crystal & symmetry & theory & result \\
\hline
Na$_{2}$YUTe$_{4}$ & P2/m & HSE & calculated smallest direct band-gap energy E$_{g}$,dir 0.77 eV \\
ZnCl$_{6}$ & P$\bar{1}$ & r2SCAN+rVV10 & Zn 3d orbital occupancy per atom 10; VBM-referenced center of mass of the occupied Zn 3d partial DOS -5.43 eV; Cl 3p orbital occupancy per atom 5.2; VBM-referenced center of mass of the occupied Cl 3p partial DOS -2.38 eV \\